Calculated properties

1. BaSrLa<sub>2</sub>CoTe<sub>2</sub>O<sub>12</sub> (R3): r2SCAN largest local magnetic moment (spin contribution) 2.633 μ_B
2. VP<sub>2</sub>O<sub>7</sub> (C2/c): r2SCAN largest local magnetic moment (spin contribution) 0.790 μ_B
3. MgFeF6 (R-3): HSE06 largest local magnetic moment (spin contribution) 3.579 μ_B
4. VHf<sub>2</sub>Pt<sub>2</sub>S<sub>10</sub> (P-3m1): LDA largest local magnetic moment (spin contribution) 1.024 μ_B
5. V<sub>2</sub>CrGaO<sub>6</sub> (R3): PBEsol+SOC largest local magnetic moment (spin contribution) 2.353 μ_B, largest absolute orbital contribution to an atom's magnetic moment 0.044 μ_B
6. V<sub>2</sub>CdCl<sub>6</sub> (C2/m), nanosheet, number of layers: 2: HISS (remark: not the ground state) largest local magnetic moment (spin contribution) 2.668 μ_B
7. BaNi2Sn2O7 (I4/mmm): r2SCAN+rVV10 (remark: not the ground state) largest local magnetic moment (spin contribution) 1.694 μ_B
8. Na<sub>2</sub>UO<sub>3</sub> (C2/m): optB86b-vdW+U+SOC largest local magnetic moment (spin contribution) 1.805 μ_B, largest absolute orbital contribution to an atom's magnetic moment 2.081 μ_B
9. UO2Br (Cmcm): r2SCAN+D3(BJ) largest local magnetic moment (spin contribution) 0.861 μ_B
10. Li14Mn2O9 (P-3), +3% biaxial strain in the (0001) plane: HSE06 largest local magnetic moment (spin contribution) 4.096 μ_B, E(ε) − E(0) 7.168 meV per atom, mean in-plane normal stress in the tension-positive convention 3.955 GPa
11. KCrO2 (P63/mmc), (11-20) surface, 6.1 Å film: r2SCAN+rVV10 (remark: not the ground state) largest local magnetic moment (spin contribution) 2.582 μ_B
12. Pu<sub>2</sub>O<sub>2</sub>Se (P-3m1): TASK largest local magnetic moment (spin contribution) 5.106 μ_B
13. (10-11)-oriented NaMnCl<sub>3</sub> surface (R-3), 10.8 Å thick: MGGAC largest local magnetic moment (spin contribution) 4.599 μ_B
14. Li2NiBr5 (Cm), -1.6% biaxial strain in the (010) plane: PBEsol largest local magnetic moment (spin contribution) 0.235 μ_B, E(ε) − E(0) 0.865 meV per atom, mean in-plane normal stress in the tension-positive convention -0.306 GPa
15. CrSnO4 (Cmmm): r2SCAN (remark: doubtful: the cells may be in different spin or electronic states, so their differences needn't come from the stated change) largest local magnetic moment (spin contribution) 1.971 μ_B
16. FeIr<sub>2</sub> (P-3m1), up-up-down spin configuration: BEEF-vdW largest local magnetic moment (spin contribution) 2.705 μ_B